Within r2SCAN+U, WFr2F6 [I4/mmm] is found to have a mean Fr Bader volume of 40.1 Å3, a mean W Bader volume of 11.0 Å3 and a mean F Bader volume of 16.8 Å3. RhCoSc2 [P4/mmm] was studied in r2SCAN, where its mean Sc Bader volume equals 10.4 Å3, its mean Co Bader volume equals 20.1 Å3 and its mean Rh Bader volume equals 23.2 Å3.